Computed values

formula, symmetry, functional, cell volume V (Z = 2) [Å³]
Pb2PtLaSi, "I4mm, tetragonal", PET-OMAD-S (machine-learned potential), 242.1